{"compound": "CaSb2SnO6", "space_group": "R3, No. 146", "method": "r2SCAN", "remark": "doubtful; without LO-TO splitting", "highest phonon wavenumber at q = 0 (without LO–TO splitting) [1/cm]": 718}